Task: estimate the r2SCAN meta-GGA result for RbBaCu<sub>2</sub>F<sub>8</sub> (I-4).
Answer: calculated band gap of the insulating spin channel 0.90 eV